{"compound": "ZnGeO3", "space_group": "Amm2", "method": "r2SCAN meta-GGA", "band-gap shift per unit pressure [meV/GPa]": 23.9, "calculated band-gap deformation potential dE_g/d ln V [eV]": -2.09, "calculated logarithmic volume derivative of the minimum direct bandgap [eV]": -2.09, "hydrostatic bulk modulus [GPa]": 87.5}
{"compound": "BaSbGaS4", "space_group": "P21/m", "system": "Zn substituting for Ga, 1 in 4", "method": "HSE06 hybrid DFT", "remark": "doubtful: it includes the strain energy of another functional's geometry", "substitution energy [eV]": 2.0}
{"compound": "indium aluminum antimonide In2AlSb3", "space_group": "I-4m2", "system": "electron transport", "method": "HSE06+SOC", "thermoelectric power (TEP) at 300 K with doping of 1e+18 per cubic centimetre [μV/K]": -135, "thermoelectric power (TEP) at 300 K with doping of 1e+19 per cubic centimetre [μV/K]": -51, "thermoelectric power (TEP) at 300 K with doping of 1e+20 per cubic centimetre [μV/K]": -83}
{"compound": "plutonium sulfide PuS2", "space_group": "P4/nmm", "method": "r2SCAN meta-GGA", "ε2 at 3 eV excluding the intraband (Drude) term": 5.3, "ε2 at 5 eV excluding the intraband (Drude) term": 5.9}
{"compound": "cubic NbN(100) on a hexagonal CdSe(10-10) substrate", "method": "r2SCAN+rVV10", "minimum interfacial distance [Å]": 2.53, "interfacial dipole [eV]": -1.42}
{"compound": "RbGeI3", "space_group": "P212121", "method": "r2SCAN+rVV10", "ΔE_hull [meV/atom]": 0.0, "cohesive energy (E_coh) [eV per atom]": 2.74, "mass per unit volume [g/cm3]": 4.69, "ΔHf (incl. SOC) [eV per atom]": -0.877}
{"compound": "magnesium nickel tantalum oxide Mg2NiTa2O8", "space_group": "C2/c", "method": "r2SCAN+U", "electron density-of-states effective mass [m_e]": 2.9, "conduction-band effective DOS at 300 K [cm^-3]": 1.2e+20, "ΔE to next CB (same spin) [eV]": 0.05, "energy offset to the CBM of the other spin channel [eV]": 0.61, "hole effective mass [m_e]": 3.5, "effective hole mass for density of states calculations [m_e]": 3.4}
{"compound": "intermetallic LuTa4Re3Os2", "space_group": "P4/mmm", "method": "r2SCAN meta-GGA", "incompressibility [GPa]": 259}
{"compound": "chromium fluoride CrF3", "space_group": "R-3", "method": "r2SCAN+U+rVV10 shifted to the HSE06 gap", "photon energy at which the direct absorption coefficient reaches 1 μm⁻¹ [eV]": 5.44, "calculated absorption onset relative to the band gap [eV]": 0.03, "photon energy at which the direct absorption coefficient reaches 10 μm⁻¹ [eV]": 6.20, "direct absorption coefficient at 589 nm [per μm]": 0.00, "limiting efficiency of a 0.5-micrometre-thick solar cell based on the direct absorption spectrum [%]": 0.0}
{"compound": "Li2Zn2AsP", "space_group": "Cm", "method": "r2SCAN meta-GGA", "formation energy [eV per atom]": -0.6}
{"compound": "layered LiNbO2", "system": "T/K = 300", "method": "r2SCAN meta-GGA", "median vg of heat-carrying phonons along the direction of lowest κ [km s⁻¹]": 3.2, "median lifetime of phonons carrying heat along the worst-conducting direction [ps]": 8.8}
{"compound": "Sr3CaO4", "space_group": "Cmmm", "system": "at 300 K", "method": "r2SCAN meta-GGA", "lattice thermal conductivity [W m⁻¹ K⁻¹]": 6.9, "phonon thermal conductivity of the isotopically pure crystal [W m⁻¹ K⁻¹]": 6.9, "lattice thermal conductivity κL for 100 nm grains [W m⁻¹ K⁻¹]": 4.1, "lattice thermal diffusivity [mm²/s]": 3.1, "CV [MJ/(m³ K)]": 2.25, "heat-capacity-weighted anharmonic phonon linewidth as a percentage of frequency": 3.1}